Computed values

HSE06 hybrid DFT run on Hf6N6TeS2 (space group #162) finished: conventional cell volume (15 atoms) = 224.8 Å³
r2SCAN meta-GGA run on In3GeO6 (space group #36) finished: conventional cell volume = 518.4 Å³, number of formula units Z = 4
MACE-MPA-0 (machine-learned potential) run on Mg3B2S6 (space group #58) finished: conventional cell volume (Z = 2) = 404.1 Å³
r2SCAN meta-GGA run on La2Ni5B4 (space group #12) finished: conventional cell volume = 277.9 Å³, number of atoms in the cell = 22
r2SCAN meta-GGA run on ordered AlP0.5Sb0.5 (space group #166) finished: conventional cell volume (hexagonal axes) = 234.3 Å³, number of atoms in the cell = 12, volume per atom = 19.53 Å³
DFT (PBEsol) run on Ti2NbSn (space group Cmcm) finished: conventional cell volume = 279.3 Å³, number of formula units Z = 4
r2SCAN meta-GGA run on Pb2SnS3 (space group Imm2) finished: conventional cell volume (Z = 2) = 315.3 Å³
r2SCAN meta-GGA run on α-NiAs2 finished: conventional cell volume = 384.5 Å³, number of formula units Z = 8, volume per atom = 16.02 Å³
DFT (PBEsol) run on SrPtO3 (space group #63) finished: conventional cell volume (Z = 4) = 245.3 Å³
EAM (force field) run on CsCl-type CuZr finished: conventional cell volume (Z = 1) = 33.46 Å³
r2SCAN meta-GGA run on InAsO4·H2O (space group #2) finished: conventional cell volume (18 atoms) = 198.0 Å³
r2SCAN+U run on Na2CaNiF6 (space group #14) finished: conventional cell volume (20 atoms) = 253.8 Å³, volume per atom = 12.69 Å³
r2SCAN meta-GGA run on CaHfGe2 (space group #59) finished: conventional cell volume = 166.3 Å³, number of formula units Z = 2
DFT (PBEsol) run on Ta6W5Nb (space group #71) finished: conventional cell volume (Z = 2) = 400.3 Å³
r2SCAN+rVV10 run on CeIn2PuSe4 (space group #10) finished: conventional cell volume = 239.5 Å³, number of formula units Z = 1
r2SCAN meta-GGA run on Zr2TiPd (space group P4/mmm) finished: conventional cell volume = 77.40 Å³, number of formula units Z = 1